Calculated properties

Calculations on the (101) surface of IO2F in P212121 (ending in F over O) with r²SCAN+rVV10 yield a surface energy of 0.33 J/m².
Calculations on the (001) surface plane of YBi22MoAs8Te24 in No. 8 with r²SCAN+rVV10 yield a surface energy of 0.28 J/m².
Calculations on the (20-23) surface of YZrRe4 in P63mc with r2SCAN yield a surface energy of 2.80 J/m².
Calculations on the (11-20) surface plane of TlBiTi2O6 in No. 160 with r2SCAN yield a surface energy of 0.40 J/m².